TcSrO3 [Imma] by PBEsol → electronic density of states near the Fermi level (within about 0.4 eV) 0.640 states/eV per atom
RuMg3O5 [P-1] by r2SCAN → theoretical density 4.47 g/cm3, E_compound − E_competing phases 52 meV per atom, cohesive energy of the solid 5.18 eV atom⁻¹
InAs0.489Sb0.511 [F-43m], random alloy by HSE06 → calculated band gap including spin-orbit coupling 0.06 eV, calculated band gap bowing parameter 0.67 eV
AuLaSrSTe2 [Cmcm], (001)-plane biaxial strain: +0.8% by PBEsol → calculated lowest direct band-gap energy E_dir 0.681 eV
SnHgCu2Se2S2 [C2] by r²SCAN + spin-orbit coupling (remark: The undoped crystal's own electrons and holes change the coefficient by 10 μV/K or more up to 10¹⁹ per cm³ at 300 K, up to 10²⁰ at 600 K and up to 10²⁰ at 900 K, and the second set's often at heavier doping and lower temperature too. Those values, of which some even have their sign reversed, hang on the gap, and on giving electrons and holes the same relaxation time. r2SCAN can close a real gap. HSE06 gives these bands a gap of 0.49 eV) → intrinsic S(300 K) along the σ_max axis -39 μV K⁻¹, intrinsic S(600 K) along the σ_max axis -40 μV K⁻¹, intrinsic S(900 K) along the σ_max axis -51 μV K⁻¹, thermopower S at 300 K (undoped, direction of second-highest electrical conductivity) -47 μV K⁻¹, thermopower S at 600 K (undoped, direction of second-highest electrical conductivity) -34 μV K⁻¹, thermopower S at 900 K (undoped, direction of second-highest electrical conductivity) -41 μV K⁻¹
In5KS8 [C2/m] by r2SCAN → formation energy -0.9 eV atom⁻¹
La2Sb [I4/mmm] by r²SCAN+rVV10 → PDOS(EF) of lanthanum 5d orbitals per eV per atom of La 1.10, PDOS(EF) of lanthanum 4f orbitals per eV per atom of La 0.096, PDOS(EF) of antimony 5s orbitals per eV per atom of Sb 0.008, PDOS(EF) of antimony 5p orbitals per eV per atom of Sb 0.083
Nb2W2MoC5 [P3m1], neutral Mo vacancy, 40-atom cell, from the pure elements by PET-MAD-S 1.6 (machine-learned potential) → defect formation energy 5.8 eV
CN2OS2 [P2_12_12_1] by LDA → average electron effective mass 2.39 m0
Pnma MoO3(100) on I4/m Ba2CaWO6(110) by r²SCAN+rVV10 → separation work 0.579 J/m^2, closest atomic contact across the interface 2.70 Å, dipole potential step across the interface 2.69 eV
TiVZn4 [P4/mmm] by r2SCAN → magnitude of CQ(V) 2.94 MHz, highest zero-field quadrupole resonance frequency of the V nuclei 0.592 MHz
dolomite calcium magnesium carbonate, La(Ca), growth conditions most conducive to defect formation by r²SCAN with HSE06 band edges → defect formation energy of the +1 charge state for EF at the valence band edge -2.90 eV, defect formation energy of the 0 charge state for EF at the valence band edge 2.66 eV, defect formation energy of the -1 charge state for EF at the valence band edge 8.27 eV
Sr2Sc2B4O11 [P-1] by r2SCAN → Vzz(Sr) -2.30 ×10²¹ V/m², asymmetry parameter η of the Sr EFG tensor 0.80, magnitude of CQ(Sr) 17.0 MHz, highest zero-field quadrupole resonance frequency of the Sr nuclei 2.68 MHz, Vzz(Sc) -1.72 ×10²¹ V/m², asymmetry parameter η of the Sc EFG tensor 0.76
TaGaMnO6 [P4_2nm], evaluated at temperature T = 300 K by r²SCAN+U → upper cut-off frequency enclosing 50% of the integrated spectral thermal conductivity κ(ω) for 100 nm grains 97 cm^-1, upper cut-off frequency enclosing 90% of the integrated spectral thermal conductivity κ(ω) for 100 nm grains 281 cm^-1
sphalerite-type cadmium telluride, Br(i) by r²SCAN, against HSE06's band edges → donor ionization energy ΔED from the conduction band edge 0.54 eV, acceptor energy level EA measured from the top of the valence band 0.98 eV, depth of the deepest CTL from the closest band edge 0.54 eV
PtV2Nb [Ama2] by r2SCAN → Nb–V nearest-neighbor distance 2.47 Å, smallest vanadium–vanadium separation d_min 2.47 Å, V–Pt nearest-neighbor distance 2.71 Å